DFT results

| Compound | Symmetry | Method | Result |
|---|---|---|---|
| tetragonal cobalt nickel silicide CoNiSi₄ | P4/mmm, No. 123 | DFT (r2SCAN) | unit cell volume 75.84 Å³; number of atoms in the cell 6 |
| orthorhombic intermetallic LuMg₅Pd₃Zn₃ | Imm2, No. 44 | PET-OMat-S (machine-learned potential) | unit cell volume (Z = 2) 423.1 Å³; volume per atom 17.63 Å³ |
| monoclinic aluminum hafnium nitride AlHf₃N₅ | C2/m, No. 12 | DFT (r2SCAN) | unit cell volume (72 atoms) 860.4 Å³ |
| triclinic TlAg₇Cd₄Ge₄S₁₆ | P1, No. 1 | r2SCANh | unit cell volume (32 atoms) 750.1 Å³ |
| half-Heusler MgAuSn | - | r2SCAN+SOC | unit cell volume 264.9 Å³; number of atoms in the cell 12 |
| triclinic La₂CuSiN₄ | P-1, No. 2 | DFT (r2SCAN) | unit cell volume 976.0 Å³; number of formula units Z 8 |
| trigonal AlSbTe₃ | P-3m1, No. 164 | rev-vdW-DF2 | unit cell volume 331.8 Å³; number of formula units Z 2 |
| tetragonal zinc gallium sulfide ZnGa₂S₄ | P-42m, No. 111 | DFT (r2SCAN) | unit cell volume (Z = 1) 144.8 Å³ |
| L1₁-ordered PtCu | - | DFT-PBEsol | unit cell volume (hexagonal axes, Z = 3) 80.39 Å³ |
| In24GeSi23O72 | P312 | DFT (r2SCAN) | unit cell volume 1607 Å³; number of atoms in the cell 120 |
| cubic iron ruthenium silicide FeRu₃Si₄ | Im-3m, No. 229 | DFT (r2SCAN) | unit cell volume (Z = 2) 191.2 Å³; volume per atom 11.95 Å³ |
| rocksalt VN | - | DFT (r2SCAN) | unit cell volume (Z = 4) 69.20 Å³ |
| cubic intermetallic HfCrRuAl | F-43m, No. 216 | r2SCAN-L | unit cell volume 247.9 Å³; number of formula units Z 4 |
| Pb4Fe2O7 | C2/m | r2SCAN+U | unit cell volume (Z = 2) 407.4 Å³ |
| trigonal lithium hafnium selenide LiHfSe₂ | P3m1, No. 156 | DFT (r2SCAN) | unit cell volume 86.24 Å³; number of formula units Z 1 |
| hexagonal magnesium lanthanum mercury phosphide Mg₂LaHgP₃ | P6₃/mmc, No. 194 | hybrid DFT (HSE06) | unit cell volume 334.3 Å³; number of atoms in the cell 14 |
| In4P2AsSb | Cm | DFT (r2SCAN) | unit cell volume 458.6 Å³; number of formula units Z 2; volume per atom 28.66 Å³ |
| trigonal Mg₂PCl | P3m1, No. 156 | DFT-PBE | unit cell volume (Z = 1) 88.07 Å³ |
| Al2(CN2)3 | Cmmm | DFT-PBE | unit cell volume 609.8 Å³; number of atoms in the cell 22 |
| Zr3N4 | P63/m | DFT (r2SCAN) | unit cell volume (14 atoms) 210.0 Å³ |
| tetragonal Zn₅S₂Te₃ | I-4m2, No. 119 | WC | unit cell volume 480.0 Å³; number of atoms in the cell 20 |
| monoclinic magnesium tin oxide MgSn₅O₆ | Cm, No. 8 | DFT-PBE | unit cell volume (Z = 2) 450.4 Å³ |
| rhombohedral gallium fluoride GaF₃ | R-3c, No. 167 | DFT (r2SCAN) | unit cell volume (hexagonal axes, 24 atoms) 276.5 Å³ |
| HfTi2 | P6/mmm | DFT (r2SCAN) | unit cell volume (Z = 1) 57.42 Å³; volume per atom 19.14 Å³ |